First-principles data

K4NaI5 (R-3m)
functional: r²SCAN shifted to the HSE06 gap with spin–orbit coupling
long-wavelength limit of the optical refractive index n∞: 1.75
high-frequency dielectric constant: 3.06
n at 589 nm: 1.79
double refraction at long wavelengths: 0.002
birefringence Δn at 589 nm: 0.002
Abbe coefficient: 26

TaAu2 (I4/mmm, tetragonal)
functional: PBEsol+SOC
calculated band-gap energy: 0.00 eV

Cu(BF4)2 (C2/m, monoclinic), (110) facet, outermost layer F, subsurface F and B, from the bulk band edges
functional: r²SCAN+rVV10
CBM depth below vacuum: 7.44 eV

ordered AgAlTe0.5Se1.5 (C2, monoclinic)
functional: HSE06
formation energy from the elements: -0.69 eV/atom

α-O, +2% [010] uniaxial strain, lateral dimensions fixed
functional: rev-vdW-DF2
remark: doubtful: a reported test of magnetic order or of stability may not show what is said of it
magnetic moment: 1.00 Bohr magnetons per atom

Y2Ag2NpS6 (C2/m, monoclinic)
functional: r2SCAN
magnetic moment: 0.00 Bohr magnetons per atom

LaGe3N5 (P212121, orthorhombic)
functional: r2SCAN
energy above the convex hull: 0.0 meV per atom
cohesive energy Ec: 4.96 eV/atom
theoretical density: 5.84 g/cm³

Ti6Co2Ir (Immm)
functional: r2SCAN
interband ε2 at 3 eV: 20
interband ε2 at 5 eV: 9.5

Ba2AgAlS4 (P21/c, monoclinic)
functional: r²SCAN+rVV10
F_vib(50 K): 33 meV per atom
F_vib(100 K): 28 meV per atom
F_vib(200 K): 6 meV per atom
F_vib(298 K): -26 meV per atom
F_vib(600 K): -166 meV per atom
F_vib(1000 K): -410 meV per atom

Mg2IrCu3 (R-3m, rhombohedral), (20-25) facet
functional: r2SCAN
γ_surf: 1.61 J m⁻²

Li4(OH)3Cl (P21/m, monoclinic)
functional: HSE06
calculated band-gap energy: 6.51 eV

Ca4PdPt3 (P4/mmm, tetragonal)
functional: r2SCAN
formation energy from the elements: -0.87 eV/atom

BaCa2O3 (P-3m1, trigonal)
functional: HSE06
calculated minimum direct energy gap: 4.08 eV
calculated E_gap with SO coupling: 3.85 eV

C6H12CoN8O8 (P-1, triclinic)
functional: r²SCAN+rVV10 shifted to the HSE06 gap
principal refractive index at 589 nm (27° from a): 1.45
refractive index at 589 nm for light polarized at 13° to b: 1.70
n (λ = 589 nm, E at 43° to c): 1.94

kagome Fe3Sn2 (R-3m, rhombohedral)
functional: r2SCAN
mean force-constant self-term for Fe: 114 N/m
mean force-constant self-term for Sn: 134 N/m

KAgSc2Br8 (P2/m, monoclinic)
functional: r²SCAN+rVV10 shifted to the HSE06 gap
direct absorption edge (α = 1 μm⁻¹): 3.74 eV
calculated absorption onset relative to the band gap: 0.57 eV
direct absorption edge (α = 10 μm⁻¹): 3.82 eV
direct absorption coefficient at 589 nm: 0.00 per μm
η_max of an ideal 0.5 μm thick solar cell (direct transitions only): 0.9 %

RbDyS2 (R-3m), interstitial H, in the growth that favours it most
functional: r²SCAN+rVV10 with HSE06 band edges
ΔEf(q = +1) with the Fermi energy at the VBM: 0.09 eV
ΔEf(q = -1) with the Fermi energy at the VBM: 4.19 eV

Li2SiF6 (P321, trigonal)
functional: r2SCAN
maximum Pockels coefficient r_max: 0.13 pm/V
maximum electro-optic figure of merit n³r: 0.34 pm/V
highest n³r normalized by the relative permittivity in the field direction: 0.06 pm/V

InSe (C2/m, monoclinic)
functional: HSE06+D3(BJ)
calculated band-gap energy: 1.30 eV
measured: InSe (phase not stated): band gap 1.27 eV (single crystal, n-type, long-wavelength photoresponse cut-off, photocurrent spectrum cut-off)

MgMnFe2C (P4/mmm)
functional: r2SCAN
intraband plasma frequency: 2.05 eV
rms electron group velocity at EF: 2.08 ×10⁵ m/s
ρλ: 26.8 ×10⁻¹⁶ Ω m²
ħω_p,min: 1.81 eV
Drude plasma energy (maximum over directions): 2.45 eV
ρ × λ (best axis): 20.1 ×10⁻¹⁶ Ω m²

V2O3 (P-1, triclinic)
functional: r²SCAN+U
energy above the convex hull: 62 meV per atom
theoretical density: 4.65 g/cm³
measured: V2O3 (karelianite, R-3c): density 5.0216 g/cm³ (X-ray density)

V2FeRh5 (Pbam, orthorhombic)
functional: r2SCAN
DOS at the Fermi level: 0.59 per eV per atom

ScGaO3 (R-3, rhombohedral), hole-type charge carriers
functional: r²SCAN with spin–orbit coupling
Seebeck coefficient at 600 K and a carrier concentration of 1e+18 cm⁻³: 859 uV/K
Seebeck coefficient at 600 K and a carrier concentration of 1e+19 cm⁻³: 660 uV/K
Seebeck coefficient at 600 K and a carrier concentration of 1e+20 cm⁻³: 462 uV/K
Seebeck coefficient at 600 K and a carrier concentration of 1e+21 cm⁻³: 265 uV/K

La6Ni2Al (Immm, orthorhombic)
functional: r2SCAN
ρ × λ (worst axis): 36.3 ×10⁻¹⁶ Ω m²

GaAl7N8 (Cm)
functional: r2SCAN
remark: signs depend on the cell's orientation
ionic Pockels coefficient r11: -1.52 pm/V
ionic Pockels coefficient r21: 0.76 pm/V
ionic Pockels coefficient r31: 0.76 pm/V
ionic Pockels coefficient r53: 0.51 pm/V
ionic Pockels coefficient r62: 0.50 pm/V
ionic Pockels coefficient r23: -0.01 pm/V

Nb4InSiC2 (P-6m2, hexagonal), neutral Si-on-In antisite defect (Si(In)), cell size N_atoms = 32
functional: SG4
density of electronic states g(E) within roughly 0.4 eV on either side of the Fermi level: 0.459 states/eV per atom

YScSe2 (R3m)
functional: BEEF-vdW
remark: doubtful: it includes the strain energy of another functional's geometry
formation energy from the elements: -1.65 eV/atom

NaMn5Cl12 (C2/m, monoclinic)
functional: r²SCAN+U+rVV10
atomic volume: 22.9 Å³/atom

La4Mg3Al (P4/mmm, tetragonal)
functional: r2SCAN
mean atoms-in-molecules (AIM) basin volume for La: 30.7 Å³
mean atoms-in-molecules (AIM) basin volume for Mg: 29.3 Å³
mean atoms-in-molecules (AIM) basin volume for Al: 33.4 Å³

Sr3LaMn2Ti2O12 (R-3m, rhombohedral)
functional: HSE06
magnitude of the largest Mn magnetic moment within atomic spheres: 2.98 Bohr magnetons
magnitude of the largest O magnetic moment within atomic spheres: 0.12 Bohr magnetons

C8H8Cl2CoN4 (I4122)
functional: r²SCAN+rVV10 and HSE06
highest polar LO phonon frequency: 3224 cm⁻¹

Ti5NiRh4 (P4/mmm, tetragonal)
functional: r2SCAN
ρ × λ (worst axis): 19.9 ×10⁻¹⁶ Ω m²